Simulation summary

Compound	Symmetry	Case	Functional	Remark	Result
SnGeSi2	I-42d	electrons	r2SCAN + SOC	The undoped crystal's own electrons and holes change the coefficient by 10 μV/K or more up to 10¹⁹ per cm³ at 900 K, and the second set's often at heavier doping and lower temperature too. Those values hang on the gap, and on giving electrons and holes the same relaxation time. r2SCAN usually makes a gap too narrow. HSE06 gives these bands a gap of 0.97 eV	Seebeck coefficient at 300 K (doping 1e+18 per cm³) -444 μV/K; Seebeck coefficient at 300 K (doping 1e+19 per cm³) -257 μV/K; Seebeck coefficient at 300 K (doping 1e+20 per cm³) -125 μV/K; Seebeck coefficient at 300 K (doping 1e+21 per cm³) -51 μV/K
BaS	Pm3̄m	hole transport	HSE06 + SOC	-	Seebeck coefficient at 300 K (doping 1e+18 per cm³) 584 μV/K; Seebeck coefficient at 300 K (doping 1e+19 per cm³) 387 μV/K; Seebeck coefficient at 300 K (doping 1e+20 per cm³) 200 μV/K; Seebeck coefficient at 300 K (doping 1e+21 per cm³) 71 μV/K
scheelite-type NdAsO₄	-	hole transport	HSE06	-	Seebeck coefficient at 300 K (doping 1e+18 per cm³) 759 μV/K; Seebeck coefficient at 300 K (doping 1e+19 per cm³) 561 μV/K; Seebeck coefficient at 300 K (doping 1e+20 per cm³) 364 μV/K; Seebeck coefficient at 300 K (doping 1e+21 per cm³) 179 μV/K
Mg₃NF₃	Pm3̄m	hole transport	HSE06 + SOC	-	Seebeck coefficient at 300 K (doping 1e+18 per cm³) 667 μV/K; Seebeck coefficient at 300 K (doping 1e+19 per cm³) 470 μV/K; Seebeck coefficient at 300 K (doping 1e+20 per cm³) 275 μV/K; Seebeck coefficient at 300 K (doping 1e+21 per cm³) 110 μV/K
Sc₂GeO₅	C2/c	hole transport	r2SCAN + SOC	The holes are so heavy that they may hop rather than move in bands, which the calculation assumes	Seebeck coefficient at 300 K (doping 1e+18 per cm³) 734 μV/K; Seebeck coefficient at 300 K (doping 1e+19 per cm³) 535 μV/K; Seebeck coefficient at 300 K (doping 1e+20 per cm³) 336 μV/K; Seebeck coefficient at 300 K (doping 1e+21 per cm³) 131 μV/K
Cs₆OCl₄	R3̄c	hole transport	r2SCAN + SOC	The holes are so heavy that they may hop rather than move in bands, which the calculation assumes	Seebeck coefficient at 300 K (doping 1e+18 per cm³) 804 μV/K; Seebeck coefficient at 300 K (doping 1e+19 per cm³) 606 μV/K; Seebeck coefficient at 300 K (doping 1e+20 per cm³) 407 μV/K; Seebeck coefficient at 300 K (doping 1e+21 per cm³) 204 μV/K
Bi₄GeS₇	Cm	hole transport	HSE06 + SOC	-	Seebeck coefficient at 300 K (doping 1e+18 per cm³) 582 μV/K; Seebeck coefficient at 300 K (doping 1e+19 per cm³) 385 μV/K; Seebeck coefficient at 300 K (doping 1e+20 per cm³) 196 μV/K; Seebeck coefficient at 300 K (doping 1e+21 per cm³) 54 μV/K
Ca5Ta4O15	P-3c1	holes	r2SCAN + SOC	The holes are so heavy that they may hop rather than move in bands, which the calculation assumes	Seebeck coefficient at 300 K (doping 1e+18 per cm³) 786 μV/K; Seebeck coefficient at 300 K (doping 1e+19 per cm³) 588 μV/K; Seebeck coefficient at 300 K (doping 1e+20 per cm³) 390 μV/K; Seebeck coefficient at 300 K (doping 1e+21 per cm³) 191 μV/K
beta-SnSe	-	hole transport	HSE06 + SOC	-	Seebeck coefficient at 300 K (doping 1e+18 per cm³) 310 μV/K; Seebeck coefficient at 300 K (doping 1e+19 per cm³) 148 μV/K; Seebeck coefficient at 300 K (doping 1e+20 per cm³) 78 μV/K; Seebeck coefficient at 300 K (doping 1e+21 per cm³) 23 μV/K
K2Ag4S3	C2/m	holes	HSE06 + SOC	-	Seebeck coefficient at 300 K (doping 1e+18 per cm³) 480 μV/K; Seebeck coefficient at 300 K (doping 1e+19 per cm³) 287 μV/K; Seebeck coefficient at 300 K (doping 1e+20 per cm³) 121 μV/K; Seebeck coefficient at 300 K (doping 1e+21 per cm³) 22 μV/K
BaB₆	Pm3̄m	hole transport	HSE06 + SOC	-	Seebeck coefficient at 300 K (doping 1e+18 per cm³) 494 μV/K; Seebeck coefficient at 300 K (doping 1e+19 per cm³) 299 μV/K; Seebeck coefficient at 300 K (doping 1e+20 per cm³) 128 μV/K; Seebeck coefficient at 300 K (doping 1e+21 per cm³) 45 μV/K
ZnRh₂Se₄	Fd3̄m	negative charge carriers (e⁻)	r2SCAN + SOC	The undoped crystal's own electrons and holes change the coefficient by 10 μV/K or more up to 10¹⁸ per cm³ at 600 K and up to 10¹⁹ at 900 K, and the second set's often at heavier doping and lower temperature too. Those values hang on the gap, and on giving electrons and holes the same relaxation time. r2SCAN usually makes a gap too narrow. HSE06 gives these bands a gap of 1.17 eV	Seebeck coefficient at 300 K (doping 1e+18 per cm³) -493 μV/K; Seebeck coefficient at 300 K (doping 1e+19 per cm³) -297 μV/K; Seebeck coefficient at 300 K (doping 1e+20 per cm³) -125 μV/K; Seebeck coefficient at 300 K (doping 1e+21 per cm³) -52 μV/K
Ga₂GeO₅	Cmcm	negative charge carriers (e⁻)	HSE06 + SOC	-	Seebeck coefficient at 300 K (doping 1e+18 per cm³) -334 μV/K; Seebeck coefficient at 300 K (doping 1e+19 per cm³) -152 μV/K; Seebeck coefficient at 300 K (doping 1e+20 per cm³) -41 μV/K
AgGeBO4	I-4	holes	HSE06 + SOC	-	Seebeck coefficient at 300 K (doping 1e+18 per cm³) 760 μV/K; Seebeck coefficient at 300 K (doping 1e+19 per cm³) 562 μV/K; Seebeck coefficient at 300 K (doping 1e+20 per cm³) 365 μV/K; Seebeck coefficient at 300 K (doping 1e+21 per cm³) 180 μV/K
MgHfF6	Fm-3m	holes	r2SCAN + SOC	-	Seebeck coefficient at 300 K (doping 1e+18 per cm³) 826 μV/K; Seebeck coefficient at 300 K (doping 1e+19 per cm³) 628 μV/K; Seebeck coefficient at 300 K (doping 1e+20 per cm³) 429 μV/K; Seebeck coefficient at 300 K (doping 1e+21 per cm³) 232 μV/K
Cu₂SiS₃	Imm2	hole transport	r2SCAN + SOC	The undoped crystal's own electrons and holes change the coefficient by 10 μV/K or more up to 10¹⁹ per cm³ at 600 K and up to 10²⁰ at 900 K, and the second set's often at heavier doping and lower temperature too. Those values, of which some even have their sign reversed, hang on the gap, and on giving electrons and holes the same relaxation time. r2SCAN usually makes a gap too narrow. HSE06 gives these bands a gap of 1.14 eV	Seebeck coefficient at 300 K (doping 1e+18 per cm³) 592 μV/K; Seebeck coefficient at 300 K (doping 1e+19 per cm³) 395 μV/K; Seebeck coefficient at 300 K (doping 1e+20 per cm³) 198 μV/K; Seebeck coefficient at 300 K (doping 1e+21 per cm³) 35 μV/K